r2SCAN gives Cu$_2$ZrTe$_2$Se [C2/m] an energy above the convex hull of 21 meV/atom, a cohesive energy of the solid of 4.12 eV per atom, a total DOS at the Fermi energy of 0.02 per eV per atom, an unrenormalized Sommerfeld coefficient γ$_0$ of 0.36 mJ/(mol K²), a ρ$_{calc}$ of 6.22 g/cc and a formation energy E$_f$ calculated with spin–orbit coupling (SOC) of -0.690 eV per atom.
r2SCAN gives Rh$_6$In$_5$Al [Cmmm] an energy above the convex hull of 35 meV/atom, a cohesive energy of the solid of 4.61 eV per atom, a total DOS at the Fermi energy of 0.54 per eV per atom, an unrenormalized Sommerfeld coefficient γ$_0$ of 15.2 mJ/(mol K²) and a ρ$_{calc}$ of 10.57 g/cc.